{"compound": "V3Cu", "space_group": "Cmmm", "method": "MS-B86bl", "volume of the unit cell [Å³]": 102.9, "number of formula units Z": 2, "volume per atom [Å³]": 12.87}
{"compound": "Rb2MnI5Br", "space_group": "I4mm", "method": "HSE03", "volume of the unit cell [Å³]": 726.0, "number of atoms in the cell": 18}